First-principles data

Crystal; Space group; Theory; Result
Hg3Mg3Li2; P63/mcm, No. 193; r2SCAN+rVV10; "unit cell volume (16 atoms) 312.0 Å³; volume per atom 19.50 Å³"
Mo4CoS8; P3m1, No. 156; GGA-PBEsol; unit cell volume (Z = 1) 218.0 Å³
Bi7As3; Cm, No. 8; LDA; "unit cell volume 596.9 Å³; number of formula units Z 2"
NbVSe5; P4/nmm; GGA-PBEsol; unit cell volume (14 atoms) 372.0 Å³